When CuPdSc2 (space group P4/mmm) is calculated with r2SCAN, the net moment per formula unit is 0.00 μB.
When As4ClCs3O12Ta2 (space group R-3m) is calculated with r2SCAN, the net moment per formula unit is 0.00 μB.
We ran r2SCAN+rVV10 on Mn3Rb2Te4 (space group P42/mcm) and found that its net moment per formula unit is 0.00 μB.
We ran PBEsol on O4VW (space group Pc) and found that its net moment per formula unit is 1.14 μB.
When Ag2MgGeS4 (space group I-4) is calculated with HSE06, the net moment per formula unit is 0.00 μB.
When Nb2O6W (space group P42/mnm) is calculated with r2SCAN+U, the net moment per formula unit is 0.00 μB.
We ran r2SCAN on Mn5Al2Si (space group I4/mmm) and found that its net moment per formula unit is 0.00 μB.
When Ga15Ge4RuSb8Te4 (space group Cm) is calculated with r2SCAN+rVV10, the net moment per formula unit is 0.00 μB.
When Fe2Pd3Zn (space group P4/mmm) is calculated with HSE06 (remark: another spin order may be lower), the net moment per formula unit is 7.42 μB.
When BeMoN2 (space group P63mc) is calculated with r2SCAN, the net moment per formula unit is 0.00 μB.
We ran r2SCAN+rVV10 on Cs2Pb2O3 (space group R-3m) and found that its net moment per formula unit is 0.00 μB.
When CaSnSiS4 (space group P21) is calculated with r2SCAN+rVV10, the net moment per formula unit is 0.00 μB.
When TaCl3 (space group C2/m) is calculated with rVV10, the net moment per formula unit is 0.00 μB.
We ran r2SCAN+U on manganese monoxide (space group P63/m) and found that its net moment per formula unit is 0.00 μB.
We ran LDA on FePt6W (space group P4/mmm) and found that its net moment per formula unit is 0.00 μB.
We ran r2SCAN on Cr2GeS6V (space group R3) and found that its net moment per formula unit is 0.00 μB.